DFT results

Q: What does DFT-PBEsol give for CrIr (P4/mmm)?
A: The unit-cell volume (Z = 1) is 25.47 Å³.

Task: estimate the DFT-r2SCAN result for triclinic Sc$_3$Ga$_5$O$_{12}$ (P$\bar{1}$, triclinic).
Answer: volume of the unit cell (Z = 2) 458.0 Å³

Task: estimate the DFT-HSE06 result for monoclinic CuZnS$_2$O$_8$ (C2/m, monoclinic).
Answer: cell volume V 273.4 Å³, number of formula units Z 2 and volume per atom 11.39 Å³

Task: estimate the DFT-r2SCAN result for rhombohedral EuZr$_4$S$_8$ (R$\bar{3}$m, rhombohedral).
Answer: cell volume (hexagonal axes) 947.3 Å³ and number of atoms in the cell 39

Q: What does DFT-r2SCAN give for rhombohedral Ca$_2$Pd$_3$Sn$_2$ (R3m, rhombohedral)?
A: The volume of the unit cell (hexagonal axes) is 448.6 Å³, the number of atoms in the cell is 21 and the volume per atom is 21.36 Å³.

Task: estimate the DFT-r2SCAN result for orthorhombic WCrNi$_6$ (Pmm2, orthorhombic).
Answer: volume of the conventional unit cell (8 atoms) 90.26 Å³

Task: estimate the DFT-PBEsol result for Hf2Zr2S3O3 (Cm).
Answer: conventional cell volume (Z = 2) 310.4 Å³ and volume per atom 15.52 Å³

Q: What does PET-OMAD-S (machine-learned potential) give for Hf3NiC (Cmcm)?
A: The conventional cell volume is 314.7 Å³ and the number of atoms in the cell is 20.

Task: estimate the r2SCAN+U result for monoclinic MnReO$_4$ (C2/m, monoclinic).
Answer: unit cell volume (24 atoms) 267.8 Å³ and volume per atom 11.16 Å³

Q: What does revTPSS give for cubic Cs$_2$KMoF$_6$ (Fm$\bar{3}$m, cubic)?
A: The conventional cell volume (Z = 4) is 795.3 Å³.

Task: estimate the DFT-r2SCAN result for tetragonal AgGaSiSe$_4$ (I$\bar{4}$, tetragonal).
Answer: unit cell volume (14 atoms) 349.7 Å³

Task: estimate the WC result for tetragonal CsLiZnTe$_2$ (I$\bar{4}$m2, tetragonal).
Answer: unit cell volume 300.9 Å³ and number of atoms in the cell 10

Q: What does DFT (LDA) give for tetragonal Pb$_3$MgSnS$_5$ (I4mm, tetragonal)?
A: The cell volume V is 462.8 Å³, the number of formula units Z is 2 and the volume per atom is 23.14 Å³.

Task: estimate the MACE-MPA-0 (machine-learned potential) result for Hg4Ag2Pd3 (Fmm2).
Answer: cell volume 674.8 Å³ and number of formula units Z 4

Q: What does DFT-r2SCAN give for orthorhombic LaNiRhAl$_5$ (Imm2, orthorhombic)?
A: The unit cell volume (Z = 2) is 282.9 Å³ and the volume per atom is 17.68 Å³.

Q: What does DFT-PBE give for orthorhombic Ca$_2$CoNi$_2$Al (Cmcm, orthorhombic)?
A: The cell volume (24 atoms) is 398.6 Å³.

Q: What does DFT-r2SCAN give for tetragonal Ga$_4$Zr$_3$O$_{12}$ (P4/nbm, tetragonal)?
A: The cell volume V is 467.4 Å³, the number of formula units Z is 2 and the volume per atom is 12.30 Å³.

Q: What does DFT-r2SCAN give for La3Cu4Ge2 (C2/m)?
A: The volume of the conventional unit cell (Z = 2) is 390.2 Å³.

Task: estimate the PET-OMAD-S (machine-learned potential) result for tetragonal Pb$_2$ZrSnO$_6$ (P4mm, tetragonal).
Answer: cell volume V 140.3 Å³ and number of atoms in the cell 10

Q: What does r2SCAN+rVV10 give for trigonal TiPt$_2$Se$_3$Te$_3$ (P3m1, trigonal)?
A: The cell volume (Z = 1) is 217.9 Å³.

Q: What does DFT (LDA) give for wurtzite InAs (P63mc)?
A: The volume of the conventional unit cell is 111.3 Å³ and the number of atoms in the cell is 4.

Q: What does SCAN+rVV10 give for hexagonal zirconium(IV) selenide (P6$_3$mc, hexagonal)?
A: The unit cell volume (Z = 2) is 156.7 Å³ and the volume per atom is 26.12 Å³.

Task: estimate the PET-OMat-S (machine-learned potential) result for orthorhombic Ca$_2$AgGe (Amm2, orthorhombic).
Answer: volume of the unit cell (Z = 2) 207.1 Å³

Task: estimate the PET-OMat-S (machine-learned potential) result for tetragonal MnCoPd (I4mm, tetragonal).
Answer: cell volume (6 atoms) 80.48 Å³

Q: What does DFT (LDA) give for monoclinic TiSnSe$_4$ (P2/m, monoclinic)?
A: The volume of the conventional unit cell (Z = 1) is 136.4 Å³.

Q: What does EAM (force field) give for Ni2Cu4Al9 (P-3m1)?
A: The unit cell volume (15 atoms) is 238.4 Å³.

Task: estimate the PET-OMat-S (machine-learned potential) result for monoclinic stannous oxide (C2/m, monoclinic).
Answer: volume of the conventional unit cell (Z = 10) 373.3 Å³

Q: What does DFT-HSE06 give for rhombohedral Mg$_2$Pb$_3$S$_5$ (R$\bar{3}$m, rhombohedral)?
A: The cell volume V (hexagonal axes, Z = 3) is 685.6 Å³.

Q: What does PET-OMat-S (machine-learned potential) give for monoclinic Y$_2$Fe$_2$CSi$_2$ (C2/m, monoclinic)?
A: The volume of the unit cell (Z = 2) is 215.5 Å³.

Q: What does DFT-HSE06 give for monoclinic CsRbAg$_2$SSe (Pm, monoclinic)?
A: The unit cell volume is 229.7 Å³, the number of formula units Z is 1 and the volume per atom is 38.29 Å³.

Task: estimate the r2SCAN+rVV10 result for tetragonal BaMnSnBi (I4/mmm, tetragonal).
Answer: unit cell volume 507.0 Å³ and number of formula units Z 4

Task: estimate the DFT (LDA) result for orthorhombic In$_2$Ga$_2$Sb$_3$As (Pmm2, orthorhombic).
Answer: unit cell volume 234.8 Å³, number of atoms in the cell 8 and volume per atom 29.35 Å³